DFT results

hybrid DFT (HSE06) run on (110)-oriented Ruddlesden-Popper distrontium stannate surface in I4/mmm, half a plane of O termination above Sr2SnO2, from the bulk band edges finished: surface ionization energy = 6.92 eV
hybrid DFT (HSE06) run on (110)-oriented MgBeSn2P4 surface in I-4, P termination above MgSn, from the bulk band edges finished: surface ionization energy = 5.43 eV
HISS run on In2SiS2Se in P-1, two-dimensional (2D) nanosheet, 2-layer-thick film finished: surface ionization energy = 5.10 eV
DFT (r2SCAN) run on (100)-oriented PbGa2O4 surface in Ama2 finished: surface ionization energy = 6.53 eV
hybrid DFT (HSE06) run on (100)-oriented RbIn3S5 surface in P2/m, half a plane of S termination above S and InS, from the bulk band edges finished: surface ionization energy = 6.64 eV
hybrid DFT (HSE06) run on (10-1)-oriented YZr4O9 surface in P1, 2 O termination above 2 O and Zr, from the bulk band edges finished: surface ionization energy = 3.62 eV
hybrid DFT (HSE06) run on vacancy-ordered double perovskite rubidium hexabromotitanate(IV), (111) slab, RbBr3 termination above Ti, from the bulk band edges finished: surface ionization energy = 6.74 eV
r2SCAN+rVV10 run on (101)-oriented ZnIn2SnSb4 surface in I-42m, half a plane of Zn termination above Sb, from the bulk band edges finished: surface ionization energy = 4.57 eV
r2SCAN+rVV10 run on (001)-oriented Ga2SnSe4 surface in Cccm, half a plane of Sn termination above Se, from the bulk band edges finished: surface ionization energy = 5.29 eV
DFT (r2SCAN) run on (100)-oriented Ag2GeTe3 surface in Imm2, 8.9-Å-thick slab finished: surface ionization energy = 5.09 eV
hybrid DFT (HSE06) run on (010)-oriented C16H26Cu2N4O12 surface in P-1, H (out of H2O) termination above half a plane of H, C, HO (out of H2O) and H, from the bulk band edges finished: surface ionization energy = 6.28 eV
hybrid DFT (HSE06) run on (1-11)-oriented BaAg2GeSeS3 surface in P1, SeS termination above BaAg2Ge, from the bulk band edges finished: surface ionization energy = 5.12 eV